Q: What does r2SCAN meta-GGA give for BaB2O3F2 [P21]?
A: The unit cell volume (Z = 2) is 174.9 Å³ and the volume per atom is 10.93 Å³.